First-principles data

HSE06 run on double perovskite Cs2CuSbBr6 finished: calculated least direct gap = 2.40 eV, calculated band gap with spin-orbit coupling = 1.10 eV, calculated least direct gap with spin-orbit coupling = 2.35 eV
HSE06 run on Pb2V2O5(SeO3)2 (space group P-1) finished: calculated least direct gap = 3.70 eV, calculated band gap with spin-orbit coupling = 3.63 eV, calculated least direct gap with spin-orbit coupling = 3.68 eV [experiment: Pb2V2O5(SeO3)2 (triclinic): band gap = 2.39 eV]
HSE06 run on strontium holmium indium chloride SrHoInCl6 (space group P-31c) (remark: 4f levels left out) finished: calculated least direct gap = 4.55 eV
HSE06 run on LiCdTiNbO6 (space group Pc) finished: calculated least direct gap = 4.37 eV, calculated band gap with spin-orbit coupling = 4.36 eV, density = 5.36 g/cm³, energy above competing phases = 49 meV/atom
HSE06 run on Rb2Ca(SeO3)2 (space group R-3m) finished: calculated least direct gap = 5.29 eV, calculated band gap with spin-orbit coupling = 5.06 eV
HSE06 run on KNaS2O7 (space group P-1) finished: calculated least direct gap = 7.57 eV, calculated band gap with spin-orbit coupling = 7.51 eV
HSE06 run on zinc iron tungsten oxide Zn2FeWO6 (space group P1) finished: calculated least direct gap = 2.06 eV, calculated band gap with spin-orbit coupling = 1.99 eV
HSE06 run on copper oxychloride (Cu2(OH)3Cl) (space group C2/m) finished: calculated least direct gap = 3.53 eV
HSE06 run on calcium zinc antimonide Ca2ZnSb2 (space group Cmc21) finished: calculated least direct gap = 1.00 eV, calculated band gap with spin-orbit coupling = 0.49 eV, calculated least direct gap with spin-orbit coupling = 0.82 eV
HSE06 run on Ce2OBr3 (space group C2/m) finished: calculated least direct gap = 1.53 eV
GW (G0W0 from r2SCAN) run on zirconium platinum gallium antimonide Zr2Pt2GaSb (space group I-42d) finished: calculated least direct gap = 1.35 eV, quasiparticle weight at valence top = 0.77, quasiparticle weight at conduction bottom = 0.77, calculated band gap with spin-orbit coupling = 1.22 eV, calculated least direct gap with spin-orbit coupling = 1.22 eV
HSE06 run on barium yttrium aluminum telluride Ba2YAlTe5 (space group Cmc21) finished: calculated least direct gap = 1.75 eV, calculated band gap with spin-orbit coupling = 1.45 eV, calculated least direct gap with spin-orbit coupling = 1.49 eV
HSE06 run on bismuth molybdenum oxide Bi6MoO12 (space group R-3) finished: calculated least direct gap = 2.98 eV, calculated band gap with spin-orbit coupling = 2.44 eV, calculated least direct gap with spin-orbit coupling = 2.77 eV
HSE06 run on Y2TeS2 (space group Immm) finished: calculated least direct gap = 2.94 eV, density = 4.07 g/cm³, energy above competing phases = 3 meV/atom
r2SCAN+rVV10 run on cesium zinc chromium telluride CsZnCrTe3 (space group P21/m) finished: calculated least direct gap = 0.76 eV, calculated band gap with spin-orbit coupling = 0.39 eV
r2SCAN+U run on K2Na2Li2Co2O5 (space group P42/mnm) finished: calculated least direct gap = 2.72 eV
HSE06 run on Li4RhO4 (space group P-1) finished: calculated least direct gap = 1.79 eV
HSE06 run on ordered CsLaTe1.5S0.5 (space group P3m1) finished: calculated least direct gap = 2.64 eV, calculated band gap with spin-orbit coupling = 1.84 eV, calculated least direct gap with spin-orbit coupling = 2.48 eV